Calculated properties

When glassy Ge–As–Te (39 at.% Ge, 29 at.% As and 32 at.% Te) is calculated with r2SCAN+rVV10 (remark: a learned potential made the glass), the specific heat capacity in the harmonic approximation at 100 K is 0.198 J g⁻¹ K⁻¹, the specific heat capacity in the harmonic approximation at 150 K is 0.233 J g⁻¹ K⁻¹, the specific heat capacity in the harmonic approximation at 200 K is 0.250 J g⁻¹ K⁻¹, the specific heat capacity in the harmonic approximation at 250 K is 0.258 J g⁻¹ K⁻¹, the specific heat capacity in the harmonic approximation at 300 K is 0.263 J g⁻¹ K⁻¹ and the specific heat capacity in the harmonic approximation at 400 K is 0.268 J g⁻¹ K⁻¹.
We ran r2SCAN+rVV10 on glassy aluminum phosphorus oxide (P/(Al+P) = 0.21) (remark: a learned potential made the glass) and found that its specific heat capacity in the harmonic approximation at 100 K is 0.241 J g⁻¹ K⁻¹, its specific heat capacity in the harmonic approximation at 150 K is 0.404 J g⁻¹ K⁻¹, its specific heat capacity in the harmonic approximation at 200 K is 0.548 J g⁻¹ K⁻¹, its specific heat capacity in the harmonic approximation at 250 K is 0.667 J g⁻¹ K⁻¹, its specific heat capacity in the harmonic approximation at 300 K is 0.764 J g⁻¹ K⁻¹ and its specific heat capacity in the harmonic approximation at 400 K is 0.903 J g⁻¹ K⁻¹.
When amorphous Ge32Si26Ti22Ta20 oxide is calculated with r2SCAN+rVV10 (remark: a learned potential made the glass), the specific heat capacity in the harmonic approximation at 500 K is 0.589 J g⁻¹ K⁻¹ and the specific heat capacity in the harmonic approximation at 600 K is 0.617 J g⁻¹ K⁻¹.
When glassy In-Zn-Sn-O (cation ratio In:Zn:Sn = 55:24:21) is calculated with r2SCAN+rVV10 (remark: a learned potential made the glass), the specific heat capacity in the harmonic approximation at 500 K is 0.442 J g⁻¹ K⁻¹ and the specific heat capacity in the harmonic approximation at 600 K is 0.455 J g⁻¹ K⁻¹.